Crystal & Space group & Case & Functional & Result \\
\hline
Ba$_2$Y$_2$O$_5$ & C2/m & - & GW (G0W0 from r2SCAN) & theoretical min. direct gap 5.01 eV; quasiparticle renormalization factor Z at the VBM 0.76; quasiparticle weight at the conduction band minimum 0.84; theoretical energy gap including spin-orbit interaction 4.84 eV; theoretical smallest direct gap including spin–orbit coupling (SOC) 5.02 eV \\
KInS2 & C2/c & on the r2SCAN+rVV10 structure & r2SCANh & theoretical min. direct gap 3.31 eV \\